Computed values

According to DFT-r2SCAN, Sc2MoRh5B2 (space group P4/mbm, tetragonal) has an average interband ε₂ between 800 and 2500 nm of 29.

According to DFT-r2SCAN, the (100) surface of LiZnPO4 (space group I-4) (9.5 Å film) has a CBM depth below vacuum of 3.47 eV.

At the DFT-r2SCAN level, Na8AuHg2 (space group C2/m, monoclinic) shows a Bader partial charge averaged over Na sites of 0.71 e, a Bader partial charge averaged over Au sites of -2.01 e and a Bader partial charge averaged over Hg sites of -1.84 e.

According to r²SCAN+rVV10, Nb2S (space group P4/nmm, tetragonal) has a modulus of elasticity in shear of 60.6 GPa, a Young's modulus of 151 GPa, a Poisson's ratio (μ) of 0.25, a crystal density of 7.03 g/cm3, a bulk modulus B of 80.9 GPa and a universal elastic anisotropy index of 2.0.

At the r²SCAN+rVV10 level, the (100) face of KLiCrO4 (space group I-4, tetragonal) (d_slab = 8.3 Å) shows a specific surface energy of 0.31 J/m^2.

At the HSE06 + SOC level, holes in MgAs2O6 (space group P-31m, trigonal) shows a Seebeck coefficient S at T = 300 K and doping concentration 1e+18 cm⁻³ of 778 μV/K, a Seebeck coefficient S at T = 300 K and doping concentration 1e+19 cm⁻³ of 580 μV/K, a Seebeck coefficient S at T = 300 K and doping concentration 1e+20 cm⁻³ of 382 μV/K and a Seebeck coefficient S at T = 300 K and doping concentration 1e+21 cm⁻³ of 184 μV/K.

At the r²SCAN-L level, Y2Pd5Si2 (space group P4/mmm, tetragonal) shows a density of states within about 0.4 eV of the Fermi energy of 0.347 states/eV per atom.

At the r²SCAN with HSE06 band edges level, a film of WN on CdS(0001) (remark: this method failed its lab check) shows an electron Schottky barrier of 0.75 eV and a hole Schottky barrier of 1.42 eV.

According to DFT-r2SCAN, the Ga 2p core level of Zr6Pt7Ga16 (space group Fm-3m, cubic) (reference: gallium, in space group 64) has a binding energy E_B (E_F = 0) of 1116.74 eV, a shift in binding energy of 0.34 eV, an initial-state CLS of 0.26 eV and a screening contribution to the core-level shift of 0.08 eV.

According to Monte Carlo on r²SCAN's valleys, AgMg2AlTe4 (space group I-42m, tetragonal) (bands: r2scan, direction: fastest, kelvin: 300, field: 20, length: 50) has a peak electron drift velocity of 1.26 10⁷ cm/s, an electric field to reach 90% of the maximum electron drift velocity of 24 kV/cm, a field strength at which the electron drift velocity v_d peaks of 34 kV/cm, a percentage fall in electron velocity from its maximum on doubling the field of 21 %, an electron drift velocity v_d at E = 20 kV/cm of 1.03 10⁷ cm/s and an ensemble-averaged electron energy at a field strength of 20 kV/cm of 0.071 eV.

According to r²SCAN+rVV10 and r²SCAN, ZrGeTeSe3 (space group Cmc21, orthorhombic) has an electron Fröhlich parameter α_e of 0.424, an electron polaron stabilization energy of 9.6 meV, an electron polaron effective mass of 0.59 m₀, an α_h of 0.483, a polaronic binding energy of a hole of 11 meV and a polaron mass for holes of 0.56 m₀.

At the DFT-r2SCAN level, CrMnRuGe (space group F-43m, cubic) shows a CIELAB lightness L* of 75, an a* (CIELAB colour) of -1, a b* value of 3 and a C* of 3.

According to r²SCAN+U+rVV10, Tl3Fe2Cl9 (space group P-3m1, trigonal) has a hole effective mass in the ab plane of 1.5 m₀ and a hole effective mass along [001] of 1.6 m₀.

According to HSE06 + SOC, holes in HfSn(PO4)2 (space group C2/m, monoclinic) has a peak τ-scaled power factor σS²/τ at 300 K of 11 ×10¹⁰ W/(m K² s), a peak τ-scaled power factor σS²/τ at 600 K of 21 ×10¹⁰ W/(m K² s) and a peak τ-scaled power factor σS²/τ at 900 K of 23 ×10¹⁰ W/(m K² s).

At the PET-MAD-S 1.6 (machine-learned potential) level, SnGe3Si8 (space group P3m1, trigonal) shows a min. optical phonon freq. at Γ (imag. as negative) of 46.47 cm^-1.

According to DFT-r2SCAN, Li2NiP2S6 (space group P312, trigonal) has a hole effective mass in the ab plane of 0.88 m₀.